DFT results

crystal & theory & remark & binding energy [meV/Å²] & spacing [Å] & interface dipole [eV] \\
\hline
GaGeTe on In2Se3-oct & r2SCAN+rVV10 & unreliable, as it has next to no gap & 13.53 & 3.643 & -0.624 \\